DFT results

With HSE06, we obtain for Sr substituting for V in VPd3 in Pm-3m (1 in 8) a mean density of states in a window of roughly ±0.4 eV centred on E_F of 0.618 states/eV per atom, a spin polarisation of the electronic states near the Fermi level of 42.86 %, a total magnetic moment per cell of 12.3 μ_B and a maximum local spin moment of 2.174 μ_B. Calculations on monoclinic Au3Sc4Y2C3 in C2/c with r2SCAN yield a net spin moment of 0.11 Bohr magnetons per atom. With r²SCAN+rVV10, we obtain for Tb6RhBr10 in P-1 a shear modulus of 13.3 GPa, a Young's modulus of 33.4 GPa, a ν of 0.25, a theoretical density of 5.88 g/cm3, a bulk modulus of 21.6 GPa and a universal anisotropy index A^U of 1.2. Calculations on chalcopyrite magnesium silicon arsenide in I-42d with r²SCAN+rVV10 yield a theoretical density of 3.62 g/cm3, an energy relative to the most stable decomposition products of -21 meV/atom and a cohesive energy per atom of 3.60 eV atom⁻¹. Calculations on the Ag vacancy (V_Ag) in cubic Sn2Ag3Si3P6 in I-43m (under the most favorable growth conditions for the defect) with r²SCAN with HSE06 band edges yield a formation energy (charge 0, Fermi level at VBM) of 0.01 eV and a formation energy (charge -1, Fermi level at VBM) of 0.04 eV. With r2SCAN, we obtain for tetragonal InSm2Ge2 in P4/mbm a Sm 5d contribution to N(E_F) in states per eV per Sm atom of 0.51, an In 5s contribution to N(E_F) in states per eV per In atom of 0.25, an In 5p contribution to N(E_F) in states per eV per In atom of 0.21, a Ge 4s contribution to N(E_F) in states per eV per Ge atom of 0.059 and a Ge 4p contribution to N(E_F) in states per eV per Ge atom of 0.20. Calculations on orthorhombic SnMgSrSe4 in Fdd2 (at the r2SCAN+rVV10 geometry) with G0W0 from HSE06 yield a calculated E_gap of 3.57 eV. Experimentally, SnMgSrSe4 (orthorhombic) has a band gap of 1.8 eV. Calculations on Hf on Al's site next to N on O's site in α-Al2O3 in R-3c with HSE06 yield a binding energy E_b for (Hf_Al-N_O)^2+ from Hf_Al^+ + N_O^+ (positive = bound) of -0.09 eV, a binding energy E_b for (Hf_Al-N_O)^+ from Hf_Al^+ + N_O^0 (positive = bound) of 0.11 eV, a binding energy E_b for (Hf_Al-N_O)^0 from Hf_Al^+ + N_O^- (positive = bound) of 0.91 eV, a binding energy E_b for (Hf_Al-N_O)^- from Hf_Al^0 + N_O^- (positive = bound) of 0.21 eV and a binding energy E_b for (Hf_Al-N_O)^2- from Hf_Al^- + N_O^- (positive = bound) of -0.13 eV. Calculations on tetragonal Li2SrO2 in I4_1/amd with HSE06 yield a theoretical density of 3.252 g/cm3, an average nearest-neighbor distance of 1.942 Å, a unit cell dimension a of 5.229 Å, a c lattice constant of 9.974 Å and an average distance from Li to its 2 nearest neighbors of 1.803 Å. Calculations on cubic Be7Pd8Ni in Pm-3m with r2SCAN yield a bulk modulus of 189 GPa. Calculations on tetragonal SnAuMg2Sr in I4mm with r2SCAN yield a calculated E_gap of 0.00 eV. With PBEsol, we obtain for rhombohedral Y4GeS3 in R-3m an excess of the DOS just below E_F over the DOS just above E_F of -0.70 % and an electronic density of states N(E) just above or just below E_F, whichever is smaller of 0.39 per eV per atom.